DFT results

CrFe<sub>3</sub>Te<sub>4</sub> (P-43m, cubic) by MACE-MPA-0 (machine-learned potential) -> unit-cell volume (8 atoms) 194.3 Å³, volume per atom 24.29 Å³
Hf<sub>5</sub>Sn<sub>2</sub>S<sub>12</sub> (C2/m, monoclinic) by DFT (PBE) -> volume of the conventional unit cell 1167 Å³, number of formula units Z 2
GaAl<sub>3</sub>Sb<sub>4</sub> (P-43m, cubic) by DFT (PBEsol) -> cell volume V 233.3 Å³, number of formula units Z 1, volume per atom 29.16 Å³
thortveitite-type Sc2Ge2O7 (C2/m) by hybrid DFT (HSE06) -> unit cell volume 274.1 Å³, number of formula units Z 2
AgLaCu (P4/nmm, tetragonal) by DFT (PBEsol) -> volume of the unit cell (Z = 2) 129.3 Å³
SnZnSe<sub>2</sub> (P3m1, trigonal) by r2SCAN+D3(BJ) -> unit cell volume 219.9 Å³, number of atoms in the cell 8
GeS<sub>2</sub> (P4<sub>2</sub>/nmc, tetragonal) by PET-OMAD-S+D3(BJ) (machine-learned potential) -> cell volume V (Z = 2) 122.8 Å³
LiGaSTe (Cc, monoclinic) by DFT (r2SCAN) -> unit cell volume 394.6 Å³, number of atoms in the cell 16
V<sub>2</sub>Fe (P-3m1, trigonal) by hybrid DFT (HSE06) -> unit cell volume 70.61 Å³, number of atoms in the cell 6, volume per atom 11.77 Å³
Au2CuAgIn4Te8 (Amm2) by DFT (PBEsol) -> cell volume V 1017 Å³, number of formula units Z 2
2H-WS2 (P63/mmc) by rVV10 -> unit cell volume 111.7 Å³, number of formula units Z 2
CuIn<sub>2</sub>PSe<sub>2</sub> (I-4m2, tetragonal) by revTPSS -> unit-cell volume (Z = 2) 300.6 Å³
CaAu<sub>2</sub>SiTe<sub>4</sub> (I222, orthorhombic) by r2SCAN+rVV10 -> volume of the conventional unit cell (Z = 2) 489.6 Å³
NaTl<sub>23</sub>Cu<sub>7</sub>MoBr<sub>48</sub> (P-1, triclinic) by r2SCAN+U+rVV10 -> volume of the conventional unit cell (80 atoms) 2372 Å³
Ta<sub>2</sub>Mo<sub>3</sub> (I4/mmm, tetragonal) by optB86b-vdW -> cell volume 163.6 Å³, number of atoms in the cell 10
Na<sub>2</sub>LaBiTe<sub>4</sub> (P2/m, monoclinic) by DFT (PBEsol) -> volume of the conventional unit cell 262.6 Å³, number of formula units Z 1